Simulation summary

According to r2SCAN, ordered InSn<sub>0.5</sub>Ge<sub>0.5</sub>Se<sub>2</sub> [P2/m, monoclinic] has a volume of the unit cell (8 atoms) of 199.7 Å³.
At the PBE level, Pt [Fm-3m] shows a volume of the unit cell of 62.29 Å³, a number of atoms in the cell of 4 and a volume per atom of 15.57 Å³.
According to HSE06, RbLiO [F-43m, cubic] has a volume of the unit cell (Z = 4) of 225.7 Å³.
According to optB86b-vdW, SbAsTe3 [P-3m1] has a volume of the unit cell (10 atoms) of 308.0 Å³.
According to r²SCAN+rVV10, LaIBr2 [Cmcm] has a volume of the unit cell (16 atoms) of 518.7 Å³.
At the rigid-ion Morse (force field) level, ordered Mg<sub>0.5</sub>Zn<sub>0.5</sub>O [Cm, monoclinic] shows a volume of the unit cell of 94.74 Å³ and a number of atoms in the cell of 8.
According to r²SCAN+rVV10, C<sub>4</sub>H<sub>8</sub>N<sub>2</sub>OS [P2<sub>1</sub>/c, monoclinic] has a volume of the unit cell of 607.4 Å³ and a number of formula units Z of 4.
According to r2SCAN, Y<sub>2</sub>AsS [R-3m, rhombohedral] has a volume of the unit cell (hexagonal axes, 12 atoms) of 275.2 Å³ and a volume per atom of 22.93 Å³.
According to LDA, Pd<sub>2</sub>Ag<sub>2</sub>Zn [I4/mmm, tetragonal] has a volume of the unit cell of 145.2 Å³ and a number of atoms in the cell of 10.
According to MACE-MPA-0 (machine-learned potential), caesium oxide [R-3m, rhombohedral] has a volume of the unit cell (hexagonal axes, Z = 3) of 366.3 Å³ and a volume per atom of 40.70 Å³.
According to PBEsol, TiFeCoGa [F-43m] has a volume of the unit cell of 188.5 Å³ and a number of formula units Z of 4.
According to MACE-MPA-0 (machine-learned potential), In3AlAs4 [Cm] has a volume of the unit cell of 447.8 Å³ and a number of formula units Z of 2.